r2SCAN+rVV10 gives trigonal Na3LaBr6 (P-31c, trigonal) a cell volume V (20 atoms) of 635.8 Å³ and a volume per atom of 31.79 Å³.
DFT (PBE) predicts that ZnTe (zinc telluride) has a cell volume V (Z = 4) of 236.0 Å³.
r2SCAN+U gives triclinic Sr2Co(SeO3)3 (P-1, triclinic) a cell volume V (30 atoms) of 454.8 Å³.
DFT (r2SCAN) predicts that Sc5Pt4Zn (P4/mmm) has a cell volume V (Z = 1) of 177.9 Å³.